Simulation summary

Compound & Symmetry & Theory & Result \\
\hline
Te & C2/m & r²SCAN+rVV10 & unit cell volume (6 atoms) 192.1 Å³ \\
As2 In5 P2 Sb1 & I-4m2 & DFT-PBEsol & cell volume V 565.1 Å³; number of formula units Z 2 \\
BiSe & Fm-3m & DFT-PBEsol & cell volume (Z = 4) 222.4 Å³ \\
Ruddlesden-Popper Ba2ZrO4 & - & DFT-PBEsol & conventional cell volume (Z = 2) 231.9 Å³ \\
Hf2ZrCo4Ge2Si2 & Immm & DFT-r2SCAN & unit-cell volume (Z = 2) 310.4 Å³; volume per atom 14.11 Å³ \\
Lu2 Se1 Si1 & R-3m & r²SCAN+D3(BJ)-ATM & cell volume (hexagonal axes, 12 atoms) 272.8 Å³ \\
Be2 Ru1 Si1 & F-43m & DFT-r2SCAN & unit cell volume 171.0 Å³; number of formula units Z 4 \\
S1 Sr2 Te1 & R3m & DFT (LDA) & unit-cell volume (hexagonal axes) 362.9 Å³; number of formula units Z 3 \\